First-principles data

r²SCAN run on In3 Mn1 Pd4 in P4/mmm finished: ratio of absorption cross-section to particle volume for a small sphere suspended in water at wavelengths of 400 to 700 nm = 27 μm²/μm³, ratio of absorption cross-section to particle volume for a small sphere suspended in water at wavelengths of 700 to 1350 nm = 5.4 μm²/μm³
r²SCAN run on Cd8 Na1 Pd4(100) surface in I4/mmm finished: E_surf = 0.83 J/m^2
r²SCAN+rVV10 run on Br10 Co1 Y6 in P-1 finished: energy above hull (E_hull) = 0.0 meV per atom, cohesion energy = 4.48 eV/atom, ρ_calc = 4.51 g/cm^3
r²SCAN run on Ga2 Sn2 Zr5 in Cmce finished: unscreened plasma frequency = 2.33 eV, root-mean-square Fermi velocity = 2.52 ×10⁵ m/s, resistivity–mean free path product (ρλ) = 24.9 ×10⁻¹⁶ Ω m², minimum plasma energy ħω_p = 1.46 eV, largest principal value of ωp = 2.86 eV, product of resistivity and electron mean free path along the most favourable axis = 17.2 ×10⁻¹⁶ Ω m²
r²SCAN with HSE06 band edges run on crystalline V3Sc electrode on a-Al2O3 (remark: a learned potential made the glass; doubtful) finished: p-type Schottky barrier = 4.919 eV
r²SCAN run on Cs2TcF6 in P-3m1, at 300 K finished: phonon thermal conductivity along the a axis = 1.1 W m-1 K-1, lattice contribution to the b-axis thermal conductivity = 1.1 W m-1 K-1, lattice part of the thermal conductivity along c = 0.81 W m-1 K-1
r²SCAN+rVV10 run on Y4InS2 in Cmcm, (130) surface, ending in In over Y finished: E_surf = 1.01 J/m^2
r²SCAN + SOC run on Ag2 Ge1 O3 in P212121 (remark: The undoped crystal's own electrons and holes change the coefficient by 10 μV/K or more up to 10¹⁹ per cm³ at 600 K and up to 10²⁰ at 900 K, and the second set's often at heavier doping and lower temperature too. Those values, of which some even have their sign reversed, hang on the gap, and on giving electrons and holes the same relaxation time. r2SCAN usually makes a gap too narrow. HSE06 gives these bands a gap of 1.29 eV) finished: a-axis Seebeck coefficient αa (undoped, T = 600 K) = -270 μV/K, a-axis Seebeck coefficient αa (undoped, T = 900 K) = -230 μV/K, Seebeck coefficient Sb of the undoped material at 600 K = -218 μV/K, Seebeck coefficient Sb of the undoped material at 900 K = -202 μV/K